Calculated properties

Compound & Symmetry & Method & Result \\
\hline
NpGeBr6 & C2/m & r²SCAN+rVV10 & m$_{dh}$* 1.8 mₑ; valence band effective density of states N$_{v}$ at 300 K 6.2e+19 cm⁻³; ΔE to next VB (same spin) 0.35 eV \\
AgH$_{2}$PSe$_{2}$ & #12 & r²SCAN+rVV10 & m$_{dh}$* 1.8 mₑ; valence band effective density of states N$_{v}$ at 300 K 6e+19 cm⁻³; energy spacing of the two uppermost valence bands 0.15 eV \\
Sr(OH)$_{2}$·H$_{2}$O & #26 & r²SCAN+rVV10 & m$_{dh}$* 4.9 mₑ; valence band effective density of states N$_{v}$ at 300 K 2.7e+20 cm⁻³; energy spacing of the two uppermost valence bands 0.05 eV \\